Computed values

ScHf2Sb [Cmcm]; r2SCAN+rVV10, for its lowest face; surface energy γ 1.11 J m-2; Φ 2.84 eV
Sc2TaPd9 [No. 123]; r2SCAN, for its lowest face; surface energy γ 1.81 J m-2; Φ 4.38 eV